First-principles data

Crystal  Space group  Method  Result
monoclinic MgPt3O6  No. 12  HSE06 hybrid DFT  theoretical lowest direct bandgap 2.55 eV; D_calc 9.56 g cm⁻³; energy relative to competing phases 227 meV atom⁻¹
Co2Se2ICl  Pmm2  HSE06 hybrid DFT  theoretical lowest direct bandgap 0.49 eV
monoclinic B5C2  No. 15  HSE06 hybrid DFT  theoretical lowest direct bandgap 3.99 eV
tetragonal Cu2BeGeSe4  No. 82  HSE06 hybrid DFT  theoretical lowest direct bandgap 1.45 eV
pyrite-type PtP2  Pa-3  GW (G0W0 from r²SCAN)  theoretical lowest direct bandgap 2.05 eV; quasiparticle renormalization factor Z at the VBM 0.79; spectral weight of the quasiparticle peak at the CBM 0.78; theoretical smallest same-k valence-to-conduction gap with SOC 2.08 eV
orthorhombic IrPTe  No. 31  HSE06 hybrid DFT  theoretical lowest direct bandgap 1.83 eV; bandgap calculated with spin–orbit coupling (SOC) 0.82 eV; theoretical smallest same-k valence-to-conduction gap with SOC 1.59 eV
monoclinic C11H15BINO4  No. 4  r²SCAN+rVV10  theoretical lowest direct bandgap 3.85 eV; bandgap calculated with spin–orbit coupling (SOC) 3.75 eV
triclinic C15H10N4  No. 2  HSE06 hybrid DFT  theoretical lowest direct bandgap 1.45 eV; bandgap calculated with spin–orbit coupling (SOC) 1.40 eV